TiWAgCu2 [I4mm] by PBEsol => unit cell volume (Z = 2) 141.9 Å³, volume per atom 14.19 Å³
tetragonal FeCs2F5 [P4/mmm] by PET-OMat-S (machine-learned potential) => unit cell volume 183.8 Å³, number of formula units Z 1
monoclinic Tl3InP2Bi2 [C2] by r2SCAN+rVV10+SOC => unit cell volume (16 atoms) 519.7 Å³
trigonal VMoS3Te [P3m1] by SCAN+rVV10 => unit cell volume (Z = 1) 117.1 Å³, volume per atom 19.51 Å³
tetragonal MoTa5Si2 [P-4m2] by PET-MAD-S 1.6 (machine-learned potential) => unit cell volume (8 atoms) 129.5 Å³
orthorhombic Sn2CuAg5 [Pmm2] by PW91 => unit cell volume (8 atoms) 151.5 Å³, volume per atom 18.94 Å³
Ba3Sc2O5I2 [I4/mmm] by r2SCAN+rVV10 => unit cell volume (Z = 2) 506.2 Å³
hexagonal Zr3Hf2RbN6 [P-6m2] by r²SCAN => unit cell volume (Z = 1) 158.6 Å³, volume per atom 13.22 Å³